First-principles data

We ran SevenNet-0 (machine-learned potential) on monoclinic ordered AgTa0.5Nb0.5O3 (C2) and found that its volume of the unit cell (20 atoms) is 335.4 Å³.